First-principles data

At the r2SCAN+rVV10 level, orthorhombic Sr₃As₄ (space group #43) shows a shear modulus of 26 GPa and a Young's modulus of 65 GPa.
According to r2SCAN meta-GGA, orthorhombic VFePt₂ (space group #59) has a shear modulus of 102 GPa, a Young's modulus of 263 GPa, a Poisson ratio of 0.29, a density of 14.7 g/cm³, a hydrostatic bulk modulus of 208 GPa and a universal anisotropy index of 0.43.
According to r2SCAN+rVV10, rhombohedral Sb₁₆S₃ (space group #166) has a shear modulus of 25.7 GPa, a Young's modulus of 63.6 GPa, a Poisson ratio of 0.24, a density of 6.18 g/cm³, a hydrostatic bulk modulus of 34.8 GPa and a universal anisotropy index of 2.5.
According to r2SCAN+U, orthorhombic CrOF (space group #31) has a shear modulus of 75 GPa and a Young's modulus of 197 GPa.